Compound, Space group, Theory, Result
KYbSiS4, P21, r2SCANh, unit cell volume (Z = 2) 342.0 Å³; volume per atom 24.43 Å³
LaYO3, Cm, LDA, unit cell volume (30 atoms) 439.7 Å³
CsMg4SbAs2, P4/mmm, mBEEF, unit cell volume (8 atoms) 233.2 Å³
Ca2Cu2BiSb, P-4m2, HISS+SOC, unit cell volume (12 atoms) 287.1 Å³; volume per atom 23.92 Å³